Within r²SCAN+rVV10, GaAlSeS$_2$ (P-3m1, No. 164) is found to have a unit-cell volume (Z = 2) of 210.7 Å³.

CaCoOS (Cmc21) was studied in GGA-PBEsol, where its volume of the unit cell equals 249.1 Å³ and its number of atoms in the cell equals 16.

KAg$_3$Zn$_2$Cl$_8$ (P-43m, No. 215) was studied in r2SCAN meta-GGA, where its volume of the conventional unit cell (56 atoms) equals 1356 Å³.

Within r²SCAN+rVV10, BiCu4O3 (P-1) is found to have a volume of the unit cell (80 atoms) of 1062 Å³.

Within PET-OMAD-S (machine-learned potential), RbCdClBr$_2$ (P2$_1$/m, No. 11) is found to have a unit-cell volume (10 atoms) of 317.7 Å³.

Zn7S3Te4 (Imm2) was studied in GGA-PBEsol, where its unit cell volume equals 669.9 Å³ and its number of formula units Z equals 2.

Within PET-OMAD-S (machine-learned potential), Au2Cl3 (R-3c) is found to have a unit cell volume (hexagonal axes) of 658.5 Å³ and a number of atoms in the cell of 30.

SnSSe (P2$_1$/m, No. 11) was studied in r²SCAN+D3(BJ), where its conventional cell volume equals 148.3 Å³ and its number of atoms in the cell equals 6.

Within r2SCAN meta-GGA, ScFe$_4$As$_{12}$ (Im-3, No. 204) is found to have a unit cell volume of 564.4 Å³, a number of formula units Z of 2 and a volume per atom of 16.60 Å³.

TaSn$_2$ (Fddd, No. 70) was studied in GGA-PBEsol, where its volume of the unit cell (Z = 16) equals 1049 Å³ and its volume per atom equals 21.85 Å³.

Fr2TlYCl6 (Fm-3m) was studied in r²SCAN+rVV10, where its cell volume equals 1429 Å³, its number of atoms in the cell equals 40 and its volume per atom equals 35.72 Å³.

Within HSE06 hybrid DFT, SiP$_2$ (Pnma, No. 62) is found to have a cell volume V (12 atoms) of 248.2 Å³ and a volume per atom of 20.68 Å³.

Within GGA-PBEsol, BaCo$_6$As$_2$ (P4/mmm, No. 123) is found to have a unit-cell volume (9 atoms) of 133.5 Å³.

Hf5C4N (Immm) was studied in r2SCAN meta-GGA, where its unit-cell volume (20 atoms) equals 246.5 Å³ and its volume per atom equals 12.33 Å³.

TiPtAuAg (I-4m2) was studied in SG4, where its unit-cell volume (Z = 2) equals 125.2 Å³.

Within HSE06 hybrid DFT, CdGa$_2$O$_4$ (Imma, No. 74) is found to have a volume of the unit cell of 318.0 Å³ and a number of atoms in the cell of 28.